{"compound": "Ca2Co2RhIr2B4", "space_group": "Fmmm", "method": "r2SCAN", "R at λ = 450 nm [%]": 46, "R at λ = 550 nm [%]": 47, "R at λ = 633 nm [%]": 50, "R at λ = 650 nm [%]": 51}